Simulation summary

formula; symmetry; method; result
Ni2IrSn; P4/mmm; r2SCAN; "Ni spin moment magnitude (with SOC) 0.45 Bohr magnetons; spin contribution to the total magnetic moment with SOC 0.90 μB per formula unit"
PaCa₃Na₂Te₆; C2/m; r2SCAN+rVV10; Pa spin moment magnitude (with SOC) 0.98 Bohr magnetons
IrMnCeSi₂; I-4m2; r2SCAN; "Ce spin moment magnitude (with SOC) 0.73 Bohr magnetons; Mn spin moment magnitude (with SOC) 3.28 Bohr magnetons"
SnCrRbTe₃; P2₁/m; r2SCAN+rVV10; "Cr spin moment magnitude (with SOC) 3.22 Bohr magnetons; spin contribution to the total magnetic moment with SOC 3.01 μB per formula unit"
SnCo₂Ti₂; Cmmm; r2SCAN; "Ti spin moment magnitude (with SOC) 0.18 Bohr magnetons; Co spin moment magnitude (with SOC) 0.90 Bohr magnetons"
Au₃Pd₂Fe; P-1; r2SCAN; "Fe spin moment magnitude (with SOC) 3.45 Bohr magnetons; Pd spin moment magnitude (with SOC) 0.14 Bohr magnetons"
Pu3IBr7; Cm; r2SCAN+rVV10; "Pu spin moment magnitude (with SOC) 4.88 Bohr magnetons; spin contribution to the total magnetic moment with SOC 15.57 μB per formula unit"